Compound	Symmetry	Case	Functional	Remark	Result
NaIn5I6	C2/m	-	r2SCAN+rVV10	-	mean atomic volume 39.5 A^3/atom
Mg6Sc2Y	P6/mmm, No. 191	-	DFT (r2SCAN)	-	plasma frequency ω_p 4.20 eV; r.m.s. Fermi speed 4.66 ×10⁵ m/s; λ × ρ_0 14.1 ×10⁻¹⁶ Ω m²; ω_p,min 3.63 eV; maximum plasma energy ħω_p 5.16 eV; resistivity–mean free path product along the best axis 9.07 ×10⁻¹⁶ Ω m²
Ca5Al6O14	Cmc21	at 600 K	DFT (r2SCAN)	-	lattice thermal conductivity 2.1 W/mK; k_L (no isotope scattering) 2.1 W/mK; lattice thermal conductivity at a crystallite size of 100 nm 1.9 W/mK; lattice contribution to the thermal diffusivity 0.71 mm²/s; constant-volume volumetric heat capacity ρc_v 2.94 MJ/(m³ K); anharmonic phonon line width in % of frequency (heat-capacity-weighted average) 4.9
F11K5O2TiW	Cm, No. 8	-	DFT (r2SCAN)	-	mean atomic volume 17.7 A^3/atom
Al2IrW2	I4/mmm, No. 139	(1 1 0) facet	DFT (r2SCAN)	-	γ_surf 2.00 J/m^2
AuCu4Pd3	P4/mmm, No. 123	-	DFT (r2SCAN)	-	nearest-neighbour Pd–Cu distance 2.58 angstrom; nearest-neighbour Cu–Au distance 2.65 angstrom
CaFI on Mo0.25W0.75Te2	-	-	r2SCAN+rVV10 with HSE06 band edges	this method failed a lab check: barrier for holes	barrier height for holes going from Mo0.25W0.75Te2 to CaFI 2.27 eV
AsF6Fe	R-3, No. 148	-	DFT-LDA	not the ground state	largest atomic spin magnetic moment 4.067 μB